Ta2V0.333Mg0.667O6 [P42/mnm, No. 136], configurationally random alloy; r2SCAN+U; E_f: -3.17 eV atom⁻¹
sarcopside-type cobalt(II) phosphate; r2SCAN+U; E_f: -2.04 eV atom⁻¹
Tl2BeIn4F8 [P-4n2, No. 118]; r2SCAN+rVV10; E_f: -2.19 eV atom⁻¹
Y2Ni3IrP4 [P-4m2, No. 115]; r2SCAN; E_f: -1.04 eV atom⁻¹
Y6NbSe12 [R-3, No. 148]; HSE06; E_f: -1.72 eV atom⁻¹
Cs2SrCd2Te4 [C2/m, No. 12]; r2SCAN+rVV10; E_f: -1.20 eV atom⁻¹
(Ta0.238V0.762)2C [P-3m1, No. 164], configurationally random alloy; r2SCAN; E_f: -0.55 eV atom⁻¹
Ti6NiRh5 [Immm, No. 71]; r2SCAN; E_f: -0.71 eV atom⁻¹
C16H12F3NO3 [P-1, No. 2]; r2SCAN+rVV10; E_f: -0.37 eV atom⁻¹
Pd13Te2 [P-1, No. 2]; r2SCAN; E_f: -0.15 eV atom⁻¹
TiFeIrAl [F-43m, No. 216]; PET-OMat-S (machine-learned potential); E_f: -0.80 eV atom⁻¹
C8H5NO4 [Pna21, No. 33]; r2SCAN+rVV10; E_f: -0.25 eV atom⁻¹
Y3CuZn2 [Cmmm, No. 65]; r2SCAN; E_f: -0.33 eV atom⁻¹
LaGaTe2 [Pmn21, No. 31]; TPSS; E_f: -1.15 eV atom⁻¹
Rb2Zn3(SeO3)4 [P21/c, No. 14]; LDA; E_f: -1.44 eV atom⁻¹
BaCdO2 [Pnma]; r2SCAN; E_f: -2.05 eV atom⁻¹